Calculated properties

double perovskite strontium cobalt tungstate (space group I4/m), bands: r2scan by r2SCAN → width W of the frontier d bands 3.06 eV, strongest hopping in the frontier d bands 0.146 eV, spread of the frontier d orbitals' levels 2.02 eV
rock-salt nickel(II) oxide by PBEsol → width W of the frontier d bands 4.18 eV, strongest hopping in the frontier d bands 0.373 eV, spread of the frontier d orbitals' levels 1.03 eV